Calculated properties

Within r²SCAN, MgGeAs2 (space group I-42d) is found to have a density of 4.16 g/cm³, an energy above competing phases of 7 meV/atom and a cohesive energy of 3.18 eV/atom.